With r²SCAN+rVV10, we obtain for aluminium hydroxide (No. 161) a Debye mean of the sound speeds of 3.12 km/s, a highest sound speed in any direction of 9.11 km/s, a lowest sound speed in any direction of 1.18 km/s, an acoustic impedance of a polycrystal of 19.4 MRayl and a least lattice thermal conductivity at 300 K by Cahill's model of 1.62 W/(m K). With r2SCAN, we obtain for cobalt phosphosulfide (No. 31) a Debye mean of the sound speeds of 5.50 km/s, a highest sound speed in any direction of 8.97 km/s, a lowest sound speed in any direction of 4.25 km/s, an acoustic impedance of a polycrystal of 40.5 MRayl and a least lattice thermal conductivity at 300 K by Cahill's model of 1.36 W/(m K).